First-principles data

YPd2 [P6/mmm] was studied in DFT (r2SCAN), where its conventional cell volume (3 atoms) equals 60.39 Å³ and its volume per atom equals 20.13 Å³.

IrCu5Al4 [C2/m] was studied in PET-OMat-S (machine-learned potential), where its conventional cell volume (20 atoms) equals 280.9 Å³.

Rh4Pt6NiRu [P-1] was studied in PET-OMat-S (machine-learned potential), where its conventional cell volume (Z = 1) equals 174.9 Å³ and its volume per atom equals 14.58 Å³.

Within PET-MAD-S 1.6 (machine-learned potential), ZnCd2In3P3Se3 [Cm] is found to have a conventional cell volume of 628.1 Å³ and a number of atoms in the cell of 24.

Ru2AgCu5 [P3m1] was studied in DFT (PBEsol), where its conventional cell volume equals 102.1 Å³ and its number of formula units Z equals 1.

Within DFT (r2SCAN), YGe2 [P6/mmm] is found to have a conventional cell volume (Z = 1) of 64.59 Å³.

Ni2SiAs [Pbca] was studied in DFT (r2SCAN), where its conventional cell volume equals 420.8 Å³, its number of atoms in the cell equals 32 and its volume per atom equals 13.15 Å³.

Cu2Si2O5 [P21] was studied in DFT (r2SCAN), where its conventional cell volume (18 atoms) equals 275.8 Å³ and its volume per atom equals 15.32 Å³.

Ge2Sn2Se3Te [Amm2] was studied in DFT (LDA), where its conventional cell volume equals 382.5 Å³ and its number of atoms in the cell equals 16.

CoNiHg2 [P4/mmm] was studied in DFT (PBEsol) (remark: not the ground state; doubtful: it relaxed to a cell whose proportions differ from the given one's by over 8%), where its conventional cell volume (4 atoms) equals 58.96 Å³ and its volume per atom equals 14.74 Å³.

Within rev-vdW-DF2, VPtS4 [P-3m1] is found to have a conventional cell volume (6 atoms) of 108.5 Å³ and a volume per atom of 18.08 Å³.

Within DFT (PBE), face-centered cubic Pd is found to have a conventional cell volume of 61.41 Å³ and a number of atoms in the cell of 4.

Ta3VC2Si2 [Pm] was studied in DFT (PBEsol), where its conventional cell volume (Z = 1) equals 104.2 Å³.

La7Co2Ag2 [Cmmm] was studied in DFT (r2SCAN), where its conventional cell volume equals 654.5 Å³ and its number of formula units Z equals 2.

Within DFT (PBEsol), CdAgAsO4 [Cmcm] is found to have a conventional cell volume (Z = 4) of 375.0 Å³ and a volume per atom of 13.39 Å³.

rock-salt PbSe [Fm-3m] was studied in DFT (r2SCAN), where its conventional cell volume (Z = 4) equals 234.9 Å³.

InGaAl2Sb4 [P-42m] was studied in MACE-MPA-0+D3(BJ) (machine-learned potential), where its conventional cell volume equals 241.7 Å³, its number of formula units Z equals 1 and its volume per atom equals 30.21 Å³.

CdZrF6 [Fm-3m] was studied in vdW-DF3-opt1, where its conventional cell volume (32 atoms) equals 605.9 Å³.

Within DFT (PBEsol), HfTi3Si4 [Pmmm] is found to have a conventional cell volume of 118.8 Å³ and a number of atoms in the cell of 8.

Within DFT (r2SCAN), TlGe3TaO9 [P-6c2] is found to have a conventional cell volume (28 atoms) of 438.5 Å³ and a volume per atom of 15.66 Å³.

CdS [P63mc] was studied in DFT (PBEsol), where its conventional cell volume (Z = 4) equals 198.5 Å³.

Rb2VF2Br4 [I4/mmm] was studied in hybrid DFT (HSE06), where its conventional cell volume (18 atoms) equals 558.5 Å³.

TiSi3O8 [P-4m2] was studied in DFT (PBEsol), where its conventional cell volume equals 225.4 Å³ and its number of formula units Z equals 1.

Within DFT (r2SCAN), PtPdGa2 [P4/mmm] is found to have a conventional cell volume of 59.04 Å³ and a number of atoms in the cell of 4.

BaYAgTe3 [Cmcm] was studied in HSE06+D3, where its conventional cell volume (24 atoms) equals 726.0 Å³.

Within SevenNet-l3i5 (machine-learned potential), YF3 [P-3c1] is found to have a conventional cell volume of 286.9 Å³, a number of atoms in the cell of 24 and a volume per atom of 11.96 Å³.

SnGeSe2 [R3m] was studied in optB86b-vdW, where its conventional cell volume (hexagonal axes) equals 301.0 Å³ and its number of formula units Z equals 3.

HfZrSiO6 [I4mm] was studied in MACE-MPA-0 (machine-learned potential), where its conventional cell volume (18 atoms) equals 182.0 Å³.

Hg4CdSe5 [I-4m2] was studied in r²SCAN+rVV10, where its conventional cell volume equals 577.6 Å³ and its number of atoms in the cell equals 20.

Ta2WMo3C6 [Cm] was studied in PET-OMat-S (machine-learned potential), where its conventional cell volume equals 258.6 Å³ and its number of atoms in the cell equals 24.

Ca2Au2InAl3 [Cm] was studied in DFT (r2SCAN), where its conventional cell volume equals 333.8 Å³ and its number of formula units Z equals 2.

Within r²SCAN+SOC, V2Rh3 [Immm] is found to have a conventional cell volume (Z = 2) of 135.4 Å³.